First-principles data

When Sc3GaO (space group Cmcm) is calculated with DFT-r2SCAN, the C11 is 200 GPa, the C12 is 60.2 GPa, the C13 is 62.9 GPa, the C22 is 173 GPa, the C23 is 67.8 GPa and the C33 is 218 GPa. When tetragonal Cl1 O1 Tb1 (space group P4/nmm, No. 129) is calculated with DFT-r2SCAN, the C11 is 175 GPa, the C12 is 57.3 GPa, the C13 is 64.9 GPa, the C33 is 85.9 GPa, the C44 is 34.7 GPa and the C66 is 71.2 GPa.